the study of a defect in HSE06 (on r2SCAN's structures) run on LuZnAsO (space group P4/nmm, tetragonal), gallium atom occupying a zinc lattice site (Ga_Zn) finished: HSE06 defect acceptor level above the VBM = 1.32 eV, deepest defect level from the nearest band edge (HSE06) = 0.37 eV, ionisation energy of the Ga donor (E_CBM − E_D) from HSE06 = 0.37 eV